Simulation summary

Q: What does r²SCAN+rVV10 give for Al substituting for Pd (site 3 of 3) in vysotskite (PdS) (P42/m) (1 in 16)?
A: The substitution energy is -1.0 eV.

Task: estimate the DFT (r2SCAN) result for mercury at the cadmium position (Hg$_\text{Cd}$) (site 3 of 3) in Cd$_3$Zn$_2$S$_3$Te$_2$ (#8) (on 1 of 9 sublattice sites).
Answer: substitution energy 1.1 eV

Q: What does hybrid DFT (HSE06) give for lead at the aluminum position (Pb$_\text{Al}$) (site 2 of 3) in In$_2$Ga$_3$Al$_3$P$_8$ (#6) (on 1 of 6 sublattice sites) (remark: doubtful: it includes the strain energy of another functional's geometry)?
A: The substitution energy is 2.8 eV.

Q: What does DFT (r2SCAN) give for arsenic at the vanadium position (As$_\text{V}$) in A15 V$_3$Co (on 1 of 24 sublattice sites)?
A: The substitution energy is -0.2 eV.